DFT results

hexagonal Ba$_3$V$_2$O$_3$S$_4$ [P6$_3$] by r2SCAN → vib. entropy (50 K) 46 J/(mol K), vib. entropy (100 K) 127 J/(mol K), vib. entropy (200 K) 264 J/(mol K), vib. entropy (298 K) 362 J/(mol K), vib. entropy (600 K) 554 J/(mol K), vib. entropy (1000 K) 703 J/(mol K)